| Compound | Symmetry | System | Method | Remark | Result |
|---|---|---|---|---|---|
| ordered Cu₂Sn₀.₅Ge₀.₅S₃ | Cm | biaxially strained by +2% in the (100) plane | PET-OMat-S (machine-learned potential) | - | energy relative to the unstrained structure 6.301 meV/atom; mean in-plane normal stress in the tension-positive convention 2.532 GPa |
| Na₂CaHfTe₄ | P2/m | biaxially strained by -1% in the (010) plane | DFT-PBEsol | - | energy relative to the unstrained structure 1.192 meV/atom; mean in-plane normal stress in the tension-positive convention -0.656 GPa |
| NaGaO₂ | I-42d | biaxially strained by -1% in the (100) plane | DFT-PBEsol | - | energy relative to the unstrained structure 1.049 meV/atom; mean in-plane normal stress in the tension-positive convention -1.315 GPa |
| MgAg₂TiSe₄ | I-4 | strained +1.5% in shear between [110] and [001] | DFT (LDA) | - | energy relative to the unstrained structure 0.223 meV/atom; shearing stress (τ) 0.192 GPa |
| TaCu2 | Fd-3m | +1.6% biaxial strain in the (110) plane | ADP (force field) | - | energy relative to the unstrained structure 3.208 meV/atom; mean in-plane normal stress in the tension-positive convention 2.566 GPa |
| PtNi₂Ge₄ | R-3m | biaxially strained by -2.4% in the (0001) plane | PET-OMat-S (machine-learned potential) | - | energy relative to the unstrained structure 14.63 meV/atom; mean in-plane normal stress in the tension-positive convention -6.282 GPa |
| Cs₂HgGeSe₄ | I-42m | under uniaxial strain of -2.4% in the [110] direction | DFT (LDA) | - | energy relative to the unstrained structure 0.937 meV/atom; uniaxial stress (+ tensile, − compressive) -0.402 GPa |
| ordered NiGe₀.₅Si₀.₅ | P2₁/m | biaxially strained by -1% in the (001) plane | PET-OMAD-S (machine-learned potential) | - | energy relative to the unstrained structure 1.892 meV/atom; mean in-plane normal stress in the tension-positive convention -2.470 GPa |
| CrFe₄Rh | F-43m | biaxially strained by +1.5% in the (001) plane | SevenNet-0 (machine-learned potential) | - | energy relative to the unstrained structure 3.698 meV/atom; mean in-plane normal stress in the tension-positive convention 3.370 GPa |
| CaC2-type BaO₂ | - | strained +1.2% in shear between [001] and [110] | DFT-PBEsol | - | energy relative to the unstrained structure 0.224 meV/atom; shearing stress (τ) 0.373 GPa |
| ordered Sn₀.₂Ge₀.₈Te | Cm | [100] axis strained by +2%, remaining dimensions unchanged | CHGNet 0.3.0 (machine-learned potential) | doubtful | energy relative to the unstrained structure 1.223 meV/atom; uniaxial stress (+ tensile, − compressive) 0.498 GPa |
| ordered WS₀.₇₅Se₁.₂₅ | P3m1 | biaxially strained by -2.4% in the (0001) plane | PET-OMAD-S+D3(BJ) (machine-learned potential) | - | energy relative to the unstrained structure 19.11 meV/atom; mean in-plane normal stress in the tension-positive convention -7.393 GPa |
| zinc-blende CuO | - | under uniaxial strain of +1.2% in the [110] direction | MACE-MPA-0 (machine-learned potential) | - | energy relative to the unstrained structure 0.051 meV/atom; uniaxial stress (+ tensile, − compressive) 0.039 GPa |
| Ba3SSe2 | Immm | +3% shear strain between [001] and [100] | PET-OMAD-S (machine-learned potential) | - | energy relative to the unstrained structure 3.706 meV/atom; shearing stress (τ) 1.170 GPa |
| Sb₂S₂Se | R-3m | (0001) in-plane biaxial strain of -2.25%, no out-of-plane cell relaxation | PET-MAD-S 1.6+D3(BJ) (machine-learned potential) | - | energy relative to the unstrained structure 8.328 meV/atom; mean in-plane normal stress in the tension-positive convention -2.515 GPa |
| WTiO₄ | I4₁md | biaxially strained by +2.4% in the (001) plane | DFT-PBEsol | - | energy relative to the unstrained structure 14.62 meV/atom; mean in-plane normal stress in the tension-positive convention 9.041 GPa |